Simulation summary

crystal  symmetry  method  result
tetragonal InAu₄Y₅  P4/mmm  r2SCAN meta-GGA  unit cell volume (10 atoms) 237.9 Å³; volume per atom 23.79 Å³
CuIn2Se3Br  P1  r²SCAN+rVV10  unit cell volume (7 atoms) 190.6 Å³; volume per atom 27.23 Å³
hexagonal CrP  P6₃/mmc  r²SCAN-L  unit cell volume 49.31 Å³; number of formula units Z 2
rhombohedral CoSnB₂O₆  R-3  r²SCAN+U  unit cell volume (hexagonal axes, Z = 3) 289.5 Å³; volume per atom 9.650 Å³
tetragonal TiPb₂GeO₆  I4mm  HSE06 hybrid DFT  unit cell volume (Z = 2) 263.6 Å³; volume per atom 13.18 Å³
Hf2WSn3  R-3m  mBEEF  unit cell volume (hexagonal axes, Z = 3) 368.3 Å³
ZnCdSe2  P-4m2  DFT-LDA  unit cell volume 96.88 Å³; number of formula units Z 1; volume per atom 24.22 Å³
antiperovskite SnSc₃C  -  r2SCAN meta-GGA  unit cell volume (5 atoms) 92.55 Å³
B1 HfN  -  r2SCAN meta-GGA  unit cell volume (Z = 4) 92.56 Å³
orthorhombic Al₂O₃  Pnma  HSE06 hybrid DFT  unit cell volume 186.4 Å³; number of atoms in the cell 20
trigonal Ga₂Li₂ScCa  P-3m1  DFT (PBEsol)  unit cell volume (6 atoms) 120.8 Å³; volume per atom 20.13 Å³
RuGe  Pm-3m  r2SCAN meta-GGA  unit cell volume 27.23 Å³; number of formula units Z 1; volume per atom 13.62 Å³
alpha-Zn₃P₂  P4₂/nmc  revTPSS  unit cell volume (40 atoms) 721.6 Å³
tetragonal Al₂CuSe₄  I-42m  SOGGA  unit cell volume 310.7 Å³; number of formula units Z 2
monoclinic RuPrBa₂O₆  C2/m  r2SCAN meta-GGA  unit cell volume (Z = 2) 311.2 Å³
Ti5MoN6  I4/mmm  r2SCAN meta-GGA  unit cell volume 277.9 Å³; number of formula units Z 2; volume per atom 11.58 Å³